First-principles data

PET-OMAD-S (machine-learned potential) gives AlCu2S4Tl (I-42m, tetragonal) a cell volume V of 316.6 Å³, a number of formula units Z of 2 and a volume per atom of 19.79 Å³.
r2SCAN predicts that tantalum dihydride (Fm-3m, cubic) has a cell volume V of 91.68 Å³ and a number of formula units Z of 4.
PET-OMat-S (machine-learned potential) predicts that NiW (R-3m, rhombohedral) has a cell volume V (hexagonal axes, Z = 3) of 82.93 Å³.
r²SCAN+SOC predicts that As2GaTi6 (P-62m, hexagonal) has a cell volume V (9 atoms) of 145.3 Å³.
r²SCAN+rVV10 predicts that Ca3PbBr6Cl2 (C2/m) has a cell volume V (Z = 2) of 756.2 Å³.
r2SCAN predicts that HSnTh (Cmcm, orthorhombic) has a cell volume V (Z = 4) of 239.8 Å³.
PET-OMat-S (machine-learned potential) predicts that B32 GaLi has a cell volume V of 241.5 Å³ and a number of formula units Z of 8.
PET-OMAD-S+D3(BJ) (machine-learned potential) predicts that HfS3Se3TiZr (Cm, monoclinic) has a cell volume V (Z = 2) of 365.5 Å³.
r2SCAN predicts that AuBi2PtSn5 (R3m, rhombohedral) has a cell volume V (hexagonal axes) of 733.6 Å³ and a number of formula units Z of 3.
optB88-vdW gives S4Te2Ti3 (C2/m, monoclinic) a cell volume V of 426.5 Å³ and a number of atoms in the cell of 18.
PBEsol gives Al3Hg2InSe8 (C2, monoclinic) a cell volume V of 726.7 Å³ and a number of formula units Z of 2.
r2SCAN gives CoSbY4 (P2_1/m, monoclinic) a cell volume V of 322.0 Å³ and a number of formula units Z of 2.
PBEsol predicts that Al7PtTi4 (Pmmm, orthorhombic) has a cell volume V (12 atoms) of 186.1 Å³.
MACE-MPA-0 (machine-learned potential) gives Cd6S5Te (P3m1) a cell volume V (12 atoms) of 335.0 Å³ and a volume per atom of 27.92 Å³.
sX-LDA predicts that hydrogen (P6_3/mmc, hexagonal) has a cell volume V of 31.72 Å³ and a number of atoms in the cell of 4.
PBEsol predicts that Au6CdS2Se4Zr (P1, triclinic) has a cell volume V of 328.4 Å³, a number of formula units Z of 1 and a volume per atom of 23.46 Å³.